Cs4UCl7 (C2/m) by r2SCAN+U shifted to the HSE06 gap -> real part of the refractive index at 589 nm with the electric field 51° off the a axis 1.66, n at 589 nm along the indicatrix axis 17° from the crystallographic c axis 1.67, refractive index nb at 589 nm 1.68
Gd2KNbO6 (#12) by r2SCAN shifted to the HSE06 gap -> n(589 nm) nearly ⊥ ab 2.00, real part of the refractive index at 589 nm with the electric field 6° off the a axis 2.01, refractive index nb at 589 nm 2.02
Ag3CsK2Sb2 (#166) by r2SCAN+rVV10 shifted to the HSE06 gap -> refractive index for 589 nm light polarised normal to the c axis 3.74, refractive index n in the crystallographic c direction at λ = 589 nm 3.93
Li4CuWO6 (C2) by r2SCAN shifted to the HSE06 gap -> n at 589 nm along the indicatrix axis 34° from the crystallographic c axis 1.96, refractive index nb at 589 nm 2.01, real part of the refractive index at 589 nm with the electric field 17° off the a axis 2.14